{"formula": "CaPd4Ge2", "sg": "P42/mnm", "xc": "DFT (r2SCAN)", "Ca 3d projected DOS at the Fermi level (states/eV per Ca atom)": 0.38, "Pd 4d projected DOS at the Fermi level (states/eV per Pd atom)": 0.36, "Ge 4s projected DOS at the Fermi level (states/eV per Ge atom)": 0.079, "Ge 4p projected DOS at the Fermi level (states/eV per Ge atom)": 0.66}
{"formula": "As1 Ni4 Sb3 Sr2", "sg": "P-4m2", "xc": "DFT (r2SCAN)", "Sr 4d projected DOS at the Fermi level (states/eV per Sr atom)": 0.36, "Ni 3d projected DOS at the Fermi level (states/eV per Ni atom)": 0.71, "Sb 5s projected DOS at the Fermi level (states/eV per Sb atom)": 0.039, "Sb 5p projected DOS at the Fermi level (states/eV per Sb atom)": 0.44, "As 4s projected DOS at the Fermi level (states/eV per As atom)": 0.084, "As 4p projected DOS at the Fermi level (states/eV per As atom)": 0.34}
{"formula": "Au1 Ca1 Te3 Y1", "sg": "C2/m", "xc": "r²SCAN+rVV10", "Ca 3d projected DOS at the Fermi level (states/eV per Ca atom)": 0.006, "Y 4d projected DOS at the Fermi level (states/eV per Y atom)": 0.011, "Au 5d projected DOS at the Fermi level (states/eV per Au atom)": 0.008, "Te 5s projected DOS at the Fermi level (states/eV per Te atom)": 0.00, "Te 5p projected DOS at the Fermi level (states/eV per Te atom)": 0.016}
{"formula": "Cu2 S1", "sg": "P2_1", "xc": "DFT (r2SCAN)", "Cu 3d projected DOS at the Fermi level (states/eV per Cu atom)": 0.011, "S 3p projected DOS at the Fermi level (states/eV per S atom)": 0.015}
{"formula": "Ba1 Bi1 F1 Zn1", "sg": "P4/nmm", "xc": "r²SCAN+rVV10", "Ba 5d projected DOS at the Fermi level (states/eV per Ba atom)": 0.026, "Zn 3d projected DOS at the Fermi level (states/eV per Zn atom)": 0.005, "Bi 6s projected DOS at the Fermi level (states/eV per Bi atom)": 0.00, "Bi 6p projected DOS at the Fermi level (states/eV per Bi atom)": 0.19, "F 2p projected DOS at the Fermi level (states/eV per F atom)": 0.002}
{"formula": "Ir1 Rh1 Sc1 Y1", "sg": "F-43m", "xc": "DFT (r2SCAN)", "Y 4d projected DOS at the Fermi level (states/eV per Y atom)": 0.17, "Sc 3d projected DOS at the Fermi level (states/eV per Sc atom)": 0.17, "Rh 4d projected DOS at the Fermi level (states/eV per Rh atom)": 0.47, "Ir 5d projected DOS at the Fermi level (states/eV per Ir atom)": 0.22}
{"formula": "Y6Ru5Pt", "sg": "Immm", "xc": "DFT (r2SCAN)", "Y 4d projected DOS at the Fermi level (states/eV per Y atom)": 0.36, "Ru 4d projected DOS at the Fermi level (states/eV per Ru atom)": 0.46, "Pt 5d projected DOS at the Fermi level (states/eV per Pt atom)": 0.15}
{"formula": "Au5 In3", "sg": "Cmmm", "xc": "DFT (r2SCAN)", "Au 5d projected DOS at the Fermi level (states/eV per Au atom)": 0.098, "In 5s projected DOS at the Fermi level (states/eV per In atom)": 0.22, "In 5p projected DOS at the Fermi level (states/eV per In atom)": 0.26}
{"formula": "Fe1 In1 Zr2", "sg": "P4/mmm", "xc": "DFT (r2SCAN)", "Zr 4d projected DOS at the Fermi level (states/eV per Zr atom)": 0.53, "Fe 3d projected DOS at the Fermi level (states/eV per Fe atom)": 0.32, "In 5s projected DOS at the Fermi level (states/eV per In atom)": 0.010, "In 5p projected DOS at the Fermi level (states/eV per In atom)": 0.14}
{"formula": "Cu1 Sn2 Y2", "sg": "C2/m", "xc": "DFT (r2SCAN)", "Y 4d projected DOS at the Fermi level (states/eV per Y atom)": 0.67, "Cu 3d projected DOS at the Fermi level (states/eV per Cu atom)": 0.091, "Sn 5s projected DOS at the Fermi level (states/eV per Sn atom)": 0.022, "Sn 5p projected DOS at the Fermi level (states/eV per Sn atom)": 0.24}
{"formula": "Pb1 Se2", "sg": "I4/mcm", "xc": "r²SCAN+rVV10", "Pb 6s projected DOS at the Fermi level (states/eV per Pb atom)": 0.003, "Pb 6p projected DOS at the Fermi level (states/eV per Pb atom)": 0.006, "Se 4p projected DOS at the Fermi level (states/eV per Se atom)": 0.013}
{"formula": "Co2 Y3 Zn9", "sg": "Immm", "xc": "DFT (r2SCAN)", "Y 4d projected DOS at the Fermi level (states/eV per Y atom)": 1.13, "Co 3d projected DOS at the Fermi level (states/eV per Co atom)": 0.67, "Zn 3d projected DOS at the Fermi level (states/eV per Zn atom)": 0.012}
{"formula": "Li2 Pa1 Sc1 Te4", "sg": "P2/m", "xc": "r²SCAN+rVV10", "Sc 3d projected DOS at the Fermi level (states/eV per Sc atom)": 0.77, "Pa 6d projected DOS at the Fermi level (states/eV per Pa atom)": 0.28, "Pa 5f projected DOS at the Fermi level (states/eV per Pa atom)": 1.35, "Te 5s projected DOS at the Fermi level (states/eV per Te atom)": 0.003, "Te 5p projected DOS at the Fermi level (states/eV per Te atom)": 0.038}
{"formula": "Ir1 Lu2 Rh1", "sg": "Fm-3m", "xc": "DFT (r2SCAN)", "Lu 5d projected DOS at the Fermi level (states/eV per Lu atom)": 0.16, "Lu 4f projected DOS at the Fermi level (states/eV per Lu atom)": 0.001, "Rh 4d projected DOS at the Fermi level (states/eV per Rh atom)": 0.46, "Ir 5d projected DOS at the Fermi level (states/eV per Ir atom)": 0.20}
{"formula": "Ni1 Pd4 Ti5", "sg": "P4/mmm", "xc": "DFT (r2SCAN)", "Ti 3d projected DOS at the Fermi level (states/eV per Ti atom)": 1.23, "Ni 3d projected DOS at the Fermi level (states/eV per Ni atom)": 0.67, "Pd 4d projected DOS at the Fermi level (states/eV per Pd atom)": 0.23}
{"formula": "Ir1 La1 Pd1 Sn2", "sg": "P4/nmm", "xc": "DFT (r2SCAN)", "La 5d projected DOS at the Fermi level (states/eV per La atom)": 0.77, "La 4f projected DOS at the Fermi level (states/eV per La atom)": 0.088, "Ir 5d projected DOS at the Fermi level (states/eV per Ir atom)": 0.49, "Pd 4d projected DOS at the Fermi level (states/eV per Pd atom)": 0.28, "Sn 5s projected DOS at the Fermi level (states/eV per Sn atom)": 0.045, "Sn 5p projected DOS at the Fermi level (states/eV per Sn atom)": 0.45}
{"formula": "Au2 Ga9 La3", "sg": "Immm", "xc": "DFT (r2SCAN)", "La 5d projected DOS at the Fermi level (states/eV per La atom)": 0.66, "La 4f projected DOS at the Fermi level (states/eV per La atom)": 0.095, "Au 5d projected DOS at the Fermi level (states/eV per Au atom)": 0.094, "Ga 4s projected DOS at the Fermi level (states/eV per Ga atom)": 0.060, "Ga 4p projected DOS at the Fermi level (states/eV per Ga atom)": 0.20}
{"formula": "HfAu3Al", "sg": "Pm-3m", "xc": "DFT (r2SCAN)", "Hf 5d projected DOS at the Fermi level (states/eV per Hf atom)": 1.15, "Au 5d projected DOS at the Fermi level (states/eV per Au atom)": 0.12, "Al 3p projected DOS at the Fermi level (states/eV per Al atom)": 0.37}
{"formula": "In2 Ir1 Mg1", "sg": "Cmcm", "xc": "DFT (r2SCAN)", "Ir 5d projected DOS at the Fermi level (states/eV per Ir atom)": 0.39, "In 5s projected DOS at the Fermi level (states/eV per In atom)": 0.046, "In 5p projected DOS at the Fermi level (states/eV per In atom)": 0.35}
{"formula": "ordered Hf0.5Zr4.5Zn", "sg": "P4/mmm", "xc": "DFT (r2SCAN)", "Hf 5d projected DOS at the Fermi level (states/eV per Hf atom)": 0.69, "Zr 4d projected DOS at the Fermi level (states/eV per Zr atom)": 0.97, "Zn 3d projected DOS at the Fermi level (states/eV per Zn atom)": 0.010}
{"formula": "ZrTi4Rh", "sg": "C2/m", "xc": "DFT (r2SCAN)", "Zr 4d projected DOS at the Fermi level (states/eV per Zr atom)": 0.54, "Ti 3d projected DOS at the Fermi level (states/eV per Ti atom)": 0.90, "Rh 4d projected DOS at the Fermi level (states/eV per Rh atom)": 0.19}
{"formula": "Al1 Ga1 Ni1 Ru1", "sg": "Pmmm", "xc": "DFT (r2SCAN)", "Ni 3d projected DOS at the Fermi level (states/eV per Ni atom)": 0.27, "Ru 4d projected DOS at the Fermi level (states/eV per Ru atom)": 0.34, "Ga 4s projected DOS at the Fermi level (states/eV per Ga atom)": 0.006, "Ga 4p projected DOS at the Fermi level (states/eV per Ga atom)": 0.13, "Al 3p projected DOS at the Fermi level (states/eV per Al atom)": 0.12}
{"formula": "Co1 Ge2 Rh4", "sg": "R-3m", "xc": "DFT (r2SCAN)", "Co 3d projected DOS at the Fermi level (states/eV per Co atom)": 0.51, "Rh 4d projected DOS at the Fermi level (states/eV per Rh atom)": 0.33, "Ge 4s projected DOS at the Fermi level (states/eV per Ge atom)": 0.037, "Ge 4p projected DOS at the Fermi level (states/eV per Ge atom)": 0.16}
{"formula": "Cd3 Ce1", "sg": "Fm-3m", "xc": "DFT (r2SCAN)", "Ce 5d projected DOS at the Fermi level (states/eV per Ce atom)": 0.64, "Ce 4f projected DOS at the Fermi level (states/eV per Ce atom)": 0.59, "Cd 4d projected DOS at the Fermi level (states/eV per Cd atom)": 0.008}
{"formula": "In6 Pt4 Y1", "sg": "I-42m", "xc": "DFT (r2SCAN)", "Y 4d projected DOS at the Fermi level (states/eV per Y atom)": 0.23, "Pt 5d projected DOS at the Fermi level (states/eV per Pt atom)": 0.13, "In 5s projected DOS at the Fermi level (states/eV per In atom)": 0.018, "In 5p projected DOS at the Fermi level (states/eV per In atom)": 0.17}
{"formula": "Co4 Mn1 Zn2", "sg": "Cmmm", "xc": "DFT (r2SCAN)", "Mn 3d projected DOS at the Fermi level (states/eV per Mn atom)": 0.37, "Co 3d projected DOS at the Fermi level (states/eV per Co atom)": 0.86, "Zn 3d projected DOS at the Fermi level (states/eV per Zn atom)": 0.012}
{"formula": "B6 Nb1 Ti2", "sg": "P6/mmm", "xc": "DFT (r2SCAN)", "Ti 3d projected DOS at the Fermi level (states/eV per Ti atom)": 0.57, "Nb 4d projected DOS at the Fermi level (states/eV per Nb atom)": 0.49, "B 2p projected DOS at the Fermi level (states/eV per B atom)": 0.057}
{"formula": "As3 Co6 Mg1 P1", "sg": "P-6m2", "xc": "DFT (r2SCAN)", "Co 3d projected DOS at the Fermi level (states/eV per Co atom)": 0.44, "As 4s projected DOS at the Fermi level (states/eV per As atom)": 0.020, "As 4p projected DOS at the Fermi level (states/eV per As atom)": 0.15, "P 3p projected DOS at the Fermi level (states/eV per P atom)": 0.097}
{"formula": "Ba2 P1 Pd8", "sg": "Amm2", "xc": "DFT (r2SCAN)", "Ba 5d projected DOS at the Fermi level (states/eV per Ba atom)": 0.16, "Pd 4d projected DOS at the Fermi level (states/eV per Pd atom)": 0.42, "P 3p projected DOS at the Fermi level (states/eV per P atom)": 0.38}
{"formula": "B6 Fe22 Ti1", "sg": "Fm-3m", "xc": "DFT (r2SCAN)", "Ti 3d projected DOS at the Fermi level (states/eV per Ti atom)": 0.22, "Fe 3d projected DOS at the Fermi level (states/eV per Fe atom)": 0.54, "B 2p projected DOS at the Fermi level (states/eV per B atom)": 0.15}
{"formula": "Au6 Cu1 Pt2", "sg": "C2/m", "xc": "DFT (r2SCAN)", "Pt 5d projected DOS at the Fermi level (states/eV per Pt atom)": 0.60, "Cu 3d projected DOS at the Fermi level (states/eV per Cu atom)": 0.091, "Au 5d projected DOS at the Fermi level (states/eV per Au atom)": 0.099}
{"formula": "ScZrPd2", "sg": "Cmcm", "xc": "DFT (r2SCAN)", "Sc 3d projected DOS at the Fermi level (states/eV per Sc atom)": 0.66, "Zr 4d projected DOS at the Fermi level (states/eV per Zr atom)": 1.12, "Pd 4d projected DOS at the Fermi level (states/eV per Pd atom)": 0.23}